DFT results

monoclinic NiCoFe4O8 [C2/m, no. 12]
functional: r2SCAN+U
theoretical density: 5.30 g/cc
ΔE vs. competing phases: 0 meV/atom

monoclinic K2Zn2O3 [P2_1/c, no. 14]
functional: r2SCAN meta-GGA
theoretical density: 4.12 g/cc
ΔE vs. competing phases: 1 meV/atom
cohesive energy: 3.43 eV/atom

CsBiF4 [P-3m1]
functional: r2SCAN+rVV10
theoretical density: 5.95 g/cc
ΔE vs. competing phases: 58 meV/atom
cohesive energy: 3.91 eV/atom

triclinic Li8Sb2O9 [P-1, no. 2]
functional: r2SCAN meta-GGA
theoretical density: 4.03 g/cc
ΔE vs. competing phases: 1 meV/atom
cohesive energy: 4.31 eV/atom

LaBeGe [P-6m2]
functional: r2SCAN meta-GGA
theoretical density: 5.84 g/cc
total density of states (TDOS) at EF: 0.369 per eV per atom

monoclinic LiAlTe2 [P2_1/c, no. 14]
functional: r2SCAN+rVV10
theoretical density: 4.25 g/cc
cohesive energy: 3.35 eV/atom

alpha-TiCl3 [R-3]
functional: r2SCAN+rVV10
theoretical density: 2.73 g/cc
ΔE vs. competing phases: -73 meV/atom
cohesive energy: 4.20 eV/atom
lab value: density = 2.66 g/cm³ (α, 293 K, pycnometry); TiCl3 (phase not stated): cohesive energy = 3.93 eV per atom (heats of formation)

Pd3CdTl2 [P6/mmm], no spin
functional: r2SCAN meta-GGA
theoretical density: 10.98 g/cc
cohesive energy: 3.19 eV/atom
total density of states (TDOS) at EF: 0.34 per eV per atom